* MgZnSe2 [R-3m]: PET-MAD-S 1.6 (machine-learned potential) unit cell volume (hexagonal axes, 12 atoms) 236.9 Å³
* cubic nickel mononitride [F-43m]: PBEsol unit cell volume 77.57 Å³, number of atoms in the cell 8